{"formula": "MgMnGe2O6", "sg": "R3, rhombohedral", "case": "start: HSE06", "xc": "spin-polarised G₀W₀@HSE06 (with r²SCAN+U's spin-orbit coupling added)", "band gap by G0W0 from HSE06 with spin-orbit coupling [eV]": 5.16, "splitting of the conduction edge between the spins by G0W0 from HSE06 with spin-orbit coupling [eV]": 0.00, "margin from the conduction edge up to the lowest empty d level by G0W0 from HSE06 with spin-orbit coupling [eV]": 2.26}